First-principles data

crystal, symmetry, functional, result
Ga1 O9 Ta3, Pmma, r²SCAN, unit cell volume 314.3 Å³; number of formula units Z 2
Sr3Hf2SnO9, P4/mmm, MACE-MPA-0 (machine-learned potential), volume of the unit cell 211.0 Å³; number of formula units Z 1
Pt2 Si2 Y1, Fmmm, r²SCAN, unit cell volume (Z = 4) 343.0 Å³
K2TaBiO6, Fm-3m, MS1, unit cell volume (Z = 4) 551.5 Å³; volume per atom 13.79 Å³
B1 Ga1 Ta1, P21/m, r²SCAN, unit cell volume 75.05 Å³; number of atoms in the cell 6; volume per atom 12.51 Å³
C2 Cr1 Tc2, P63/mmc, r²SCAN, cell volume V (Z = 2) 100.6 Å³
NaCl-type ThGe, -, r²SCAN+rVV10, unit cell volume 223.8 Å³; number of formula units Z 4
Ta3NbO10, Pm, MACE-MPA-0 (machine-learned potential), unit cell volume 244.5 Å³; number of formula units Z 1
Ga1 Pt2 Sc1, I4/mmm, HSE, cell volume V 126.1 Å³; number of atoms in the cell 8; volume per atom 15.76 Å³
Co2 F6 Sr1, P-31m, HSE, conventional cell volume 130.3 Å³; number of atoms in the cell 9
Ge1 Li1 P1 Se1, R3m, HSE12s, unit cell volume (hexagonal axes) 255.8 Å³; number of formula units Z 3
AuScPb2, Fm-3m, GGA-PBEsol, unit cell volume 372.7 Å³; number of formula units Z 4
dipotassium disulfide (KS), P-62m, GGA-PBEsol, unit cell volume 355.1 Å³; number of atoms in the cell 12
Al3 C3 Mn4 Mo2, C2/c, r²SCAN, unit cell volume (48 atoms) 571.7 Å³; volume per atom 11.91 Å³
BaH2, Pnma, GGA-PBE, volume of the unit cell (12 atoms) 223.4 Å³; volume per atom 18.62 Å³
Hf1 In1 Pd2, Cmmm, HSE, cell volume V (8 atoms) 145.6 Å³
Ga2 Se1 Ti6, Fm-3m, SG4, unit cell volume (36 atoms) 624.1 Å³; volume per atom 17.34 Å³
Ba1 Ca1 Cu1 Ge2 Si1, Fmmm, r²SCAN, cell volume 1141 Å³; number of atoms in the cell 48
Na2 Pu1 S1 Se2, C2/m, r²SCAN, volume of the unit cell (24 atoms) 599.3 Å³
Ce1 In5 Re1, P4/mmm, TM, conventional cell volume (7 atoms) 163.7 Å³
Cl8 Hg2 K2 Pd1, C2/m, GGA-PBEsol, conventional cell volume 684.0 Å³; number of formula units Z 2; volume per atom 26.31 Å³
orthorhombic tantalum nickel selenide, -, PBE+D3(BJ), unit-cell volume (Z = 4) 679.7 Å³
Cd1 Ni6 Ta1, P4/mmm, GGA-PBEsol, unit cell volume 96.62 Å³; number of atoms in the cell 8
Rb1 Sb1 Zn1, P63/mmc, GGA-PBEsol, unit cell volume (6 atoms) 194.7 Å³
lead titanate (PbTiO3), P4mm, GGA-PBEsol, unit cell volume 62.66 Å³; number of atoms in the cell 5; volume per atom 12.53 Å³
Fe1 Hg1 Pt2, P4/mmm, r²SCAN, unit-cell volume 63.77 Å³; number of atoms in the cell 4; volume per atom 15.94 Å³
Ba4 Ga3 Si1, Pmm2, r²SCAN, unit cell volume 278.7 Å³; number of atoms in the cell 8
NdCu2Si2, I4/mmm, r²SCAN, conventional cell volume 163.7 Å³; number of atoms in the cell 10
Sn5SSe4, I4/mmm, SevenNet-l3i5 (machine-learned potential), unit cell volume (20 atoms) 544.7 Å³; volume per atom 27.23 Å³
Au3 Cr1, Pm-3m, HSE, cell volume (Z = 1) 68.90 Å³
Al1 B1 N2, P-4m2, GGA-PBEsol, conventional cell volume (Z = 1) 32.27 Å³
Br2 H1 K1, I4/mcm, PET-MAD-S 1.6 (machine-learned potential), unit-cell volume (Z = 4) 443.3 Å³